NiEr2As2 (space group P63/mmc) by r²SCAN → nearest neighbours (Ni–As) 2.34 Å, nearest neighbours (Er–As) 2.86 Å
CrBe2Ac3O8 (space group P-3m1) by r2SCAN+U → energy above hull 47 meV/atom, density 8.39 g/cm³, formation energy with spin-orbit coupling -3.279 eV/atom
ZnSrBaP2 (space group Cmc21) by r2SCAN+rVV10 shifted to the HSE06 gap → theoretical onset above band gap 0.35 eV, onset of direct absorption at 10 per μm 2.41 eV, direct absorption at 589 nm 4.4 per μm, efficiency of an ideal solar cell 0.5 μm thick by direct absorption 22.4 %
Zn2SnTe4 (space group P-42m), electrons by HSE06 + spin-orbit coupling → Seebeck coefficient at 600 K (doping 1e+18 per cm³) -184 μV/K, Seebeck coefficient at 600 K (doping 1e+19 per cm³) -205 μV/K, Seebeck coefficient at 600 K (doping 1e+20 per cm³) -84 μV/K
Sn2MnBa3O9(0001) (space group P-3m1), outermost layer BaO3, subsurface Mn, from the bulk band edges by r2SCAN+U → surface electron affinity 3.95 eV
ZnCuHfMg (space group F-43m) by GGA-PBEsol → lowest optical phonon at the zone centre (negative if imaginary) 128.6 cm⁻¹, electron-phonon coupling constant λ 0.308, electrons' mean free path at 300 K 8.935 nm
C6H10F6N2Si (space group P2/c) by HSE06 → theoretical least direct gap 5.47 eV, theoretical band gap with spin-orbit coupling 5.45 eV
Pb5S2Br6 (space group C2/m) by r2SCAN+rVV10 → mean Bader basin volume (Pb) 25.8 Å³, mean Bader basin volume (S) 26.1 Å³, mean Bader basin volume (Br) 37.1 Å³
NiMg2O3 (space group Immm) by rigid-ion Morse (force field) → shear modulus (Hill average) 105.6 GPa, Young's modulus (Hill average) 264.0 GPa, Poisson's ratio (Hill average) 0.250, longitudinal speed of sound in a polycrystal 8.331 km/s, transverse speed of sound in a polycrystal 4.808 km/s, elastic Debye temperature 752.7 K
Ti15ZrN16 (space group Im-3m), dilute solid solution of zirconium by r²SCAN → heat of solution of the dopant -2.31 eV, heat of solution of the dopant at saturation 0.57 eV, change of volume by one atom of the dopant 5.8 Å³, binding energy of the dopant with a vacancy 0.10 eV
Pd5CrAs (space group P4/mmm) by r²SCAN → electrons per atom (filled shells, As 4p) 3.4, band centre from the Fermi level (filled shells, As 4p) -5.08 eV
Cu4PtY5 (space group P4/mmm) by r²SCAN → absorption of a small sphere in water (400 to 700 nm) 30 μm²/μm³, absorption of a small sphere in water (700 to 1350 nm) 6.2 μm²/μm³
ternary skutterudite Ge3Ir2S3, F on the S site, Wyckoff site 18f, x = 0.03, y = 0.19, z = 0.83 by r2SCAN with HSE06 band edges (remark: further charges may be stable) → emission width at 300 K (hole capture at charge -1) 0.35 eV
interface between La and Si(100) by r2SCAN with HSE06 band edges → electron barrier 0.16 eV, hole barrier 0.96 eV [experiment: La on Si: Schottky barrier for electrons = 0.4 eV (n-type), Schottky barrier for holes = 0.7 eV (p-type)]
Ag3InGa2Se6 (space group I-4) by r2SCAN + spin-orbit coupling (remark: The undoped crystal's own electrons and holes change the coefficient by 10 μV/K or more up to 10¹⁹ per cm³ at 900 K, and the second set's often at heavier doping and lower temperature too. Those values, of which some even have their sign reversed, hang on the gap, and on giving electrons and holes the same relaxation time. r2SCAN usually makes a gap too narrow. HSE06 gives these bands a gap of 1.21 eV) → undoped conductivity over relaxation time (a, 600 K) 0.0049 ×10¹⁸ per Ω m s, undoped conductivity over relaxation time (a, 900 K) 0.088 ×10¹⁸ per Ω m s, undoped conductivity over relaxation time (c, 600 K) 0.0055 ×10¹⁸ per Ω m s, undoped conductivity over relaxation time (c, 900 K) 0.096 ×10¹⁸ per Ω m s
Ni8Mg2YLa (space group R3m) by r²SCAN → bulk modulus 125 GPa
Ti5HfC6 (space group C2/m) by r²SCAN → interband ε2 (3 eV) 16, interband ε2 (5 eV) 11
Ni2PtIn (space group I-4m2) by r²SCAN → energy above hull 110 meV/atom, cohesive energy 4.55 eV/atom, density 12.65 g/cm³, formation energy with spin-orbit coupling -0.194 eV/atom
RhCoScSi2 (space group I-4m2) by r²SCAN → volume 14.5 Å³ per atom
chalcopyrite ZnSiP2 by PBEsol, with HSE06's band energies → weighted hole mobility 130 cm²/(V s), hole mobility in the basal plane, where the crystal is tetragonal, trigonal or hexagonal 340 cm²/(V s)
AlIn3N4 (space group Pmm2), Sn on the In site (site 2 of 2), 1 out of 12 by HSE06 → theoretical widest gap near the Fermi level 1.079 eV, theoretical gap between filled and empty levels 0.000 eV
Nb4RuBa3O15 (space group P4/mbm), double counting: following, bands: pbesol, kelvin: 600 by PBEsol+DMFT at 600 K, paramagnetic → paramagnet's gap by DMFT 0.0 eV, paramagnet's largest lasting local moment along one axis by DMFT 1.32 μB, largest instantaneous local moment along one axis by DMFT 1.87 μB
In2SnO5 (space group Cmcm), at 300 K by r²SCAN → median free path (heat carriers) 53 nm, median speed (heat carriers) 3.0 km/s, median lifetime (heat carriers) 15 ps
Fe5Al6 (space group Immm), (123) surface by r²SCAN → work function 4.60 eV